First-principles data

When holes in the valence band of Sr3GeO5 (P4/ncc) is calculated with r2SCAN with spin–orbit coupling, the thermopower at 900 K for a doping level of 1e+18 cm⁻³ is 874 uV/K, the thermopower at 900 K for a doping level of 1e+19 cm⁻³ is 676 uV/K, the thermopower at 900 K for a doping level of 1e+20 cm⁻³ is 478 uV/K and the thermopower at 900 K for a doping level of 1e+21 cm⁻³ is 278 uV/K. We ran HSE06 with spin–orbit coupling on electron carriers in Ba3SeS2 (P-3m1) and found that its thermopower at 900 K for a doping level of 1e+18 cm⁻³ is -642 uV/K, its thermopower at 900 K for a doping level of 1e+19 cm⁻³ is -444 uV/K, its thermopower at 900 K for a doping level of 1e+20 cm⁻³ is -250 uV/K and its thermopower at 900 K for a doping level of 1e+21 cm⁻³ is -89 uV/K.